r2SCAN+rVV10 predicts that a BaCaP2Zn(010) slab in Cmc21 (top layer Ba, then P, from the bulk band edges) has a surface IP of 2.47 eV. r²SCAN predicts that MgS4ScZr in Imma has a heat of formation of -1.89 eV atom⁻¹. rVV10 gives GaSbTe3 in P21/m a lowest ω_opt(Γ) (< 0 if imaginary) of 17.53 1/cm. GGA-PBEsol predicts that TaW2Ti4Nb2 in C2/m has a lowest ω_opt(Γ) (< 0 if imaginary) of 91.25 1/cm. r2SCAN+rVV10 predicts that CoPdTe4 in C2/m has an elastic modulus c44 of 50.0 GPa, an elastic modulus c55 of 30.2 GPa, an elastic modulus c66 of 17.3 GPa, an elastic modulus c15 of -14.7 GPa, an elastic modulus c25 of -7.2 GPa and an elastic modulus c35 of -19.0 GPa. r2SCAN + SOC predicts that hole carriers in IIn in Cmcm has a Seebeck coefficient α for a doping density of 1e+18/cm³ at 300 K of 411 uV/K, a Seebeck coefficient α for a doping density of 1e+19/cm³ at 300 K of 223 uV/K, a Seebeck coefficient α for a doping density of 1e+20/cm³ at 300 K of 92 uV/K and a Seebeck coefficient α for a doping density of 1e+21/cm³ at 300 K of 24 uV/K. r²SCAN gives FeGeOTe in P212121 a mh* (∥ c) of 0.33 m0, a hole effective mass along a of 0.42 m0 and a hole mass along the b-axis of 0.44 m0. HSE06 + SOC gives electrons in K4Ru(NO2)6 in R-3 (remark: The electrons are so heavy that they may hop rather than move in bands, which the calculation assumes) a peak thermoelectric power factor per relaxation time at 300 K of 6.3 ×10¹⁰ W/(m K² s), a peak thermoelectric power factor per relaxation time at 600 K of 6.3 ×10¹⁰ W/(m K² s) and a peak thermoelectric power factor per relaxation time at 900 K of 5.0 ×10¹⁰ W/(m K² s). r2SCAN with HSE06 band edges predicts that a vanadium self-interstitial in CaO6V2 in C2/m (optimal growth conditions for forming the defect) has a formation energy E_f of the defect with charge +5 for a Fermi level at the top of the valence band of -8.43 eV, a formation energy E_f of the defect with charge 0 for a Fermi level at the top of the valence band of 2.64 eV and a formation energy E_f of the defect with charge -1 for a Fermi level at the top of the valence band of 6.20 eV. r²SCAN gives F3OSb in P212121 (evaluated at temperature T = 300 K) a κL along a of 1.7 W/(m K), a lattice contribution to the b-axis thermal conductivity of 1.7 W/(m K) and a κ_lat (c axis) of 1.9 W/(m K). r²SCAN predicts that AuBa3In3 in C2/m has a heat of formation of -0.60 eV atom⁻¹. r2SCAN-L gives a 2D form of HITeZr in R3m (1-layer-thick film) (remark: doubtful: it includes the strain energy of another functional's geometry) a heat of formation of -0.95 eV atom⁻¹. r2SCAN+rVV10 gives Au2BrClRb4 in P2/m a calculated band gap of 3.03 eV. HSE06 + SOC gives CB electrons in AlIn2P3 in I-4m2 a Seebeck coefficient α for a doping density of 1e+18/cm³ at 600 K of -427 uV/K, a Seebeck coefficient α for a doping density of 1e+19/cm³ at 600 K of -260 uV/K, a Seebeck coefficient α for a doping density of 1e+20/cm³ at 600 K of -160 uV/K and a Seebeck coefficient α for a doping density of 1e+21/cm³ at 600 K of -79 uV/K. LDA (VWN) gives CoAg6Al in P4/mmm a magnetic moment per atom of 0.00 μ_B/atom. r²SCAN gives CH6BF4N3 in R3m (pressurized to 3 GPa) a hole conductivity effective mass (directional harmonic mean) of 3.050 m0. r²SCAN predicts that Al5NbRhRu5 in I-4m2 has a density of states within about 0.4 eV of the Fermi energy of 0.478 states/eV per atom, a G_VRH of 122.1 GPa, a VRH-averaged elastic modulus E of 310.6 GPa, an elastic stiffness c11 of 391.0 GPa, an elastic stiffness c12 of 140.9 GPa and an elastic stiffness c13 of 146.0 GPa. r²SCAN predicts that Cu2GaS2Se in Cc has an average Cu Bader charge of 0.56 e, an average Ga Bader charge of 1.22 e, an average Se Bader charge of -0.63 e and an average S Bader charge of -0.85 e. r²SCAN gives a CRb(010) slab in Pnma (film thickness 9.4 Å) a surface IP of 3.04 eV. r²SCAN predicts that CaEuH2I2O2 in Cm has a conduction-band effective mass of 0.33 m0. r²SCAN predicts that a Ni2RhSb3Y3(116) slab in I-4m2 (NM calculation) has a WF of 3.67 eV. r2SCAN + SOC gives Cu2HgI4 in P-42m a SO split-off energy of 0.41 eV, a magnitude of the valence-band spin splitting of 0.00 meV, a VB spin-splitting coefficient α of 0.09 eV Å, a conduction-band spin splitting of 0.00 meV and a k-linear conduction-band spin-splitting coefficient of 0.17 eV Å. r2SCAN with HSE06 band edges gives an erbium atom occupying a strontium lattice site (Er(Sr)) in Ga2O8Si2Sr in P21/c an unpaired electron count excluding 4f shells at charge +1 of 0.00, an unpaired electron count excluding 4f shells at charge 0 of 1 and an unpaired electron count excluding 4f shells at charge -1 of 0.00. r²SCAN gives Y8CSe4S3 in R-3m a lightness in the CIE L*a*b* color space of 65, a CIE a* of 19, a color parameter b* of 22 and a chroma (C*ab) of 29.